First-principles data

| formula | space group | theory | result |
|---|---|---|---|
| Ag$_{2}$HgSnSe$_{2}$S$_{2}$ | C2, No. 5 | r²SCAN+rVV10 | energy above the ground-state hull 29 meV per atom; cohesive energy (E$_{coh}$) 3.04 eV/atom; volumetric mass density 6.11 g/cm3; formation energy with SOC -0.276 eV/atom |
| Rb$_{2}$Li$_{2}$P$_{2}$S$_{6}$ | C2/m, No. 12 | r²SCAN+rVV10 | energy above the ground-state hull 47 meV per atom; cohesive energy (E$_{coh}$) 3.57 eV/atom; volumetric mass density 2.42 g/cm3 |